When GaPt2YSi (P4/nmm) is calculated with DFT (r2SCAN), the plasma energy ħω_p is 4.95 eV, the root mean square (RMS) electron velocity on the Fermi surface is 6.06 ×10⁵ m/s, the bulk resistivity × electron mean free path is 12.5 ×10⁻¹⁶ Ω m², the minimum unscreened plasma frequency is 3.36 eV, the max. plasma freq. is 5.58 eV and the resistivity–mean free path product along the best axis is 9.67 ×10⁻¹⁶ Ω m².
When Zn2La (P-62m) is calculated with DFT (r2SCAN), the plasma energy ħω_p is 2.90 eV, the root mean square (RMS) electron velocity on the Fermi surface is 3.40 ×10⁵ m/s, the bulk resistivity × electron mean free path is 21.2 ×10⁻¹⁶ Ω m², the minimum unscreened plasma frequency is 2.48 eV, the max. plasma freq. is 3.59 eV and the resistivity–mean free path product along the best axis is 14.2 ×10⁻¹⁶ Ω m².